- rubidium gallium hydride (RbGaH) (space group R-3m), lattice parameters set to KGaH values: r2SCAN+rVV10 density of states within about 0.2 eV of the Fermi energy 0.043 states/eV per atom